formula; symmetry; method; result
beta-CdO3Te; Pnma, no. 62; AM05; cell volume V (80 atoms) 1199 Å³
Al5Ir; C2/m, no. 12; GGA-PBE; volume of the unit cell (12 atoms) 183.4 Å³
TaHf2AlB8; P6/mmm; GGA-PBEsol; unit cell volume (Z = 1) 111.1 Å³
ScSe4Zr2; Cmmm, no. 65; r²SCAN; "conventional cell volume 315.8 Å³; number of atoms in the cell 14"
Al9CuMo2; P312, no. 149; AM05; volume of the unit cell (Z = 1) 177.9 Å³
SrSeO4; F-43m; SevenNet-l3i5 (machine-learned potential); volume of the conventional unit cell (Z = 4) 427.9 Å³
CoMo; P4/mmm, no. 123; HSE; unit-cell volume (Z = 1) 24.86 Å³
Ir2LaTa2; I4/mmm, no. 139; TM; unit cell volume (Z = 2) 209.2 Å³